Simulation summary

Within r²SCAN, Sr2Ag3Al [Cm] is found to have a magnetic moment of 0.00 μB per atom.

Within LDA, MgPtSn [F-43m] is found to have a lowest optical phonon at the zone centre (negative if imaginary) of 149.8 cm⁻¹.

Within r²SCAN, Ti3MnRh4 [P4/mmm] is found to have a density of 8.70 g/cm³.

Hg on Se's site in MgHg3Se4 [P-43m] (in the growth that favours it most) was studied in r2SCAN+rVV10 with HSE06 band edges, where its formation energy with Fermi level in mid gap equals 0.46 eV.

Within DD-RSH-CAM, MgAlBO4 [Pnma] is found to have a theoretical band gap of 10.56 eV.

Within r²SCAN, IrSiSe [P21/c] (at 600 K) is found to have a lattice thermal conductivity within one 100 nm grain (a) of 5.5 W/(m K), a lattice thermal conductivity within one 100 nm grain (b) of 7.5 W/(m K) and a lattice thermal conductivity within one 100 nm grain (c) of 6.8 W/(m K).

SrMnAsF [P4/nmm] was studied in r2SCAN and HSE06, where its static dielectric constant equals 12.3.

Within r2SCAN+rVV10 and r2SCAN, Ba2SrCaSb2O [Immm] is found to have an electron Frohlich coupling of 0.986, an electron polaron binding of 23 meV, an electron polaron mass of 0.23 m_e, a hole Frohlich coupling of 1.22, a hole polaron binding of 28 meV and a hole polaron mass of 0.32 m_e.

Within r²SCAN, V6GeSi [Pm-3] is found to have a volume of 13.0 Å³ per atom.

Ti3W5 [Im-3m] was studied in HSE06, where its density of states within about 0.2 eV of the Fermi level equals 1.049 states/eV per atom.

Within r²SCAN, K3MnO3Se [R3c] is found to have a distance to the next valence band of its spin of 0.00 eV.

Within r2SCAN+U, CoReF6 [R-3] is found to have a mean spins with what they induce (Co) of 3 μB and a mean spins with what they induce (Re) of 3 μB.